First-principles data

Ba2Si3O8 (dibarium trisilicate) in P21, monoclinic by r²SCAN -> switching energy barrier ΔE (upper limit) 105 meV/atom, upper limit on the depth of the polar energy well 42.4 meV/atom, upper limit on the intrinsic ferroelectric switching field Esw 213 MV/cm, energy of the nonpolar reference structure relative to the polar phase 42.4 meV/atom
InSnO2F in P4mm, tetragonal by r²SCAN+rVV10 -> switching energy barrier ΔE (upper limit) 340 meV/atom, upper limit on the intrinsic ferroelectric switching field Esw 56.3 MV/cm, energy of the nonpolar reference structure relative to the polar phase 340 meV/atom
NiAl2O4 (nickel aluminate) in Cm, monoclinic by r²SCAN+U -> switching energy barrier ΔE (upper limit) 70.3 meV/atom
AlTaO4 (aluminum tantalate) in I41md, tetragonal by r²SCAN -> switching energy barrier ΔE (upper limit) 199 meV/atom, upper limit on the depth of the polar energy well 59.3 meV/atom, upper limit on the intrinsic ferroelectric switching field Esw 103 MV/cm, energy of the nonpolar reference structure relative to the polar phase 59.3 meV/atom